First-principles data

Task: estimate the r2SCAN+rVV10 result for CsNpTe3Zn (Cmcm).
Answer: conventional cell volume (24 atoms) 886.8 Å³ and volume per atom 36.95 Å³

Task: estimate the DFT-r2SCAN result for CoCrFeNi (Pm).
Answer: unit-cell volume 91.68 Å³ and number of formula units Z 2

Task: estimate the DFT-r2SCAN result for Ta4Ti (Fmmm).
Answer: volume of the unit cell (20 atoms) 358.2 Å³ and volume per atom 17.91 Å³

Task: estimate the r2SCAN+rVV10 result for Nd(NO3)(SO4)·3H2O (P2_1/m).
Answer: unit cell volume 376.6 Å³ and number of formula units Z 2

Q: What does DFT-PBEsol give for Ge2Ir3La (P6/mmm)?
A: The unit cell volume (Z = 1) is 104.5 Å³ and the volume per atom is 17.41 Å³.

Task: estimate the PET-OMAD-S+D3(BJ) (machine-learned potential) result for AgCd2InSe4 (I-42m).
Answer: cell volume V 429.0 Å³, number of formula units Z 2 and volume per atom 26.81 Å³

Q: What does DFT-r2SCAN give for HfZr2Se6 (P-3m1)?
A: The conventional cell volume (Z = 1) is 240.9 Å³.

Q: What does r2SCAN+rVV10 give for FO2Os (P2_1/c)?
A: The unit-cell volume (Z = 4) is 181.6 Å³.

Task: estimate the r2SCAN+rVV10 result for Mn2S6Sn (C2/m).
Answer: unit cell volume 359.0 Å³ and number of atoms in the cell 18

Task: estimate the DFT-PBEsol result for ordered Cd0.5Zn0.5O (P3m1).
Answer: cell volume (4 atoms) 55.77 Å³ and volume per atom 13.94 Å³

Task: estimate the PET-OMat-S (machine-learned potential) result for HfSb (Cmcm).
Answer: volume of the unit cell 556.0 Å³ and number of atoms in the cell 24

Task: estimate the DFT-r2SCAN result for Hf6Ir8Be8Si7 (Fm-3m).
Answer: volume of the conventional unit cell 1531 Å³ and number of formula units Z 4